Simulation summary

[MACE-MPA-0+D3(BJ) (machine-learned potential)] GeTi₂O₆ in C2: volume of the conventional unit cell (18 atoms) = 298.4 Å³, volume per atom = 16.58 Å³
[DFT-PBE] Tl₄HfS₄ in Cc: volume of the conventional unit cell = 1174 Å³, number of atoms in the cell = 36